DFT results

K2ZnSiSe4 [I-42m, No. 121] by HSE06 → theoretical least direct gap 3.51 eV, theoretical band gap with spin-orbit coupling 3.31 eV
Sc2PbTiO6 [R3], +3.6% biaxial strain in the (0001) plane by r²SCAN → lowest optical phonon at the zone centre (negative if imaginary) 69.11 cm⁻¹, mean electronic relative permittivity 5.623, long-wavelength refractive index (mean over directions) 2.371, birefringence (extraordinary less ordinary index) -0.128
ordered Ta0.5Nb0.5MnNi2 [P4/mmm, No. 123], -0.5% uniaxial deformation along [001] by r²SCAN → lattice constant a 3.693 Å, lattice constant c 7.459 Å, density 10.10 g/cm³, mean distance to the nearest neighbour 2.611 Å, shortest distance from Ni to its first shell of neighbours 2.611 Å, longest distance from Ni to its first shell of neighbours 2.633 Å
ordered Cd0.8Zn0.2Se [R3m, No. 160] by r²SCAN+rVV10 and r²SCAN → electron Frohlich coupling 0.373, electron polaron binding 9.8 meV, electron polaron mass 0.10 m_e, hole Frohlich coupling 0.928, hole polaron binding 25 meV, mean longitudinal polar phonon 26 meV
C8H10Cl2O2Ru [P-1] by r²SCAN+rVV10 → bulk over shear modulus 1.67, longitudinal sound speed 3.60 km/s, transverse sound speed 2.08 km/s, mean sound speed 2.31 km/s, Debye temperature 320 K, minimum lattice thermal conductivity 0.93 W/(m K)
Li2ThSnBr8 [P-1, No. 2] by r²SCAN+rVV10 shifted to the HSE06 gap → onset of direct absorption at 1 per μm 3.89 eV, theoretical onset above band gap 0.16 eV, onset of direct absorption at 10 per μm 3.94 eV, direct absorption at 589 nm 0.00 per μm, efficiency of an ideal solar cell 0.5 μm thick by direct absorption 0.1 %
ordered Ba0.5Sr0.5AgTeF [P4mm, No. 99], F vacancy, growth conditions most conducive to defect formation by r²SCAN with HSE06 band edges → formation energy with Fermi level at valence band top (charge +1) 0.48 eV, formation energy with Fermi level at valence band top (charge 0) 1.96 eV, formation energy with Fermi level at valence band top (charge -1) 4.35 eV
Au2AgAl [Immm, No. 71] by SevenNet-0 (machine-learned potential) → formation energy -0.23 eV/atom
Mg2SnBi [P4/mmm, No. 123] by r²SCAN+rVV10 → volume 24.7 Å³/atom
FrMgNiF6 [Imma] by r²SCAN+U → electron mass (along c) 2.4 m_e, electron mass (along a) 4.7 m_e
double perovskite Ba2ZnMoO6, N replacing O by r²SCAN with HSE06 band edges → transition level above valence band (+3/+2) 1.22 eV, transition level below conduction band (+3/+2) 2.40 eV
Li2BaMg4 [I4/mmm, No. 139] by r²SCAN, from the optical spectrum → plasma energy of the free electrons 4.11 eV
Pr3RuCl3 [Pnma] by r²SCAN+rVV10 → energy above hull 0.0 meV/atom, density 5.89 g/cm³
Pb2MnO2Cl2 [C2/m] by r²SCAN+U+rVV10 → electron mass within layers 0.39 m_e, electron density of states mass 0.84 m_e, effective density of conduction states at 300 K 1.9e+19 per cm³, distance to the next conduction band of its spin 0.51 eV, hole mass 3.2 m_e, hole mass within layers 2.9 m_e
CoB (cobalt monoboride) [P6_3/mmc, No. 194], cell parameters taken from IrB by MS-PBEl (remark: doubtful) → density of states within about 0.2 eV of the Fermi level 0.355 states/eV per atom, mean Fermi velocity 2.620 10⁵ m/s, largest spin moment on one atom 0.005 μB
CsAu3Se2 [C2/m, No. 12] by r²SCAN → lattice constant a 11.07 Å, lattice constant b 6.384 Å, lattice constant c 5.351 Å, density 7.746 g/cm³, mean distance to the nearest neighbour 2.680 Å, mean distance from Cs to its 18 nearest neighbours 4.057 Å